Calculations on As2O5 (C2/c) with r2SCAN+rVV10 yield a unit-cell volume (Z = 4) of 301.6 Å³.

Calculations on NaAuSn (Pnma) with r2SCAN meta-GGA yield a unit-cell volume (Z = 4) of 280.0 Å³ and a volume per atom of 23.33 Å³.

Calculations on LaAu2PdGa2 (P-3m1) with PET-OMat-S (machine-learned potential) yield a unit-cell volume (6 atoms) of 121.1 Å³.

Calculations on BT2 (C2) with r2SCAN+rVV10 yield a unit-cell volume of 605.8 Å³ and a number of formula units Z of 6.